With PET-OMat-S (machine-learned potential), we obtain for tetragonal Au2CdSnSe4 (No. 121) a unit cell volume of 457.7 Å³ and a number of atoms in the cell of 16.